Crystal, Space group, Functional, Remark, Mixing energy relative to Mo5Al and W5Al in the C2/m structure [meV/atom]
Mo2W3Al intermetallic, #8, revTPSS, doubtful: it includes the strain energy of another functional's geometry, -9.429